Computed values

At the r²SCAN+rVV10 level, GeBi<sub>2</sub>Sb<sub>2</sub>Se<sub>7</sub> in P3m1, no. 156 shows a cell volume V of 324.9 Å³ and a number of atoms in the cell of 12. At the r²SCAN+rVV10 level, InSe in C2/c, no. 15 shows a conventional cell volume (64 atoms) of 1884 Å³. According to PET-OMat-S+D3(BJ) (machine-learned potential), Cu2ZnTiS2Se2 in Fmm2 has a unit cell volume (32 atoms) of 638.0 Å³. According to r²SCAN, TlZr3N in Pm-3m, no. 221 has a cell volume V of 91.80 Å³, a number of atoms in the cell of 5 and a volume per atom of 18.36 Å³.